Simulation summary

Compound, Symmetry, Theory, Remark, Theoretical band gap in one spin channel [eV]
CaMn2PuO6, R3, hybrid DFT (HSE06), -, 5.01
Y2CrZnAs2O2, P-4m2, hybrid DFT (HSE06), -, 2.08
Na2UTe3, C2/m, hybrid DFT (HSE06), -, 2.73
TaFeNiAl, F-43m, hybrid DFT (HSE06), -, 1.25
quadruple perovskite DyCu3Mn4O12, -, hybrid DFT (HSE06), 4f levels left out, 3.35
Ba4YSn3O12, Im-3m, hybrid DFT (HSE06), -, 4.73
GdNiO3, R-3c, hybrid DFT (HSE06), -, 3.99
K3LiCd2F9, P-3m1, hybrid DFT (HSE06), -, 6.85
RbNa4Ag3F12, Im-3, hybrid DFT (HSE06), -, 4.05
Ca2CuRhO6, P21/c, hybrid DFT (HSE06), -, 3.88
Pu4PI5, C2/m, hybrid DFT (HSE06), -, 2.89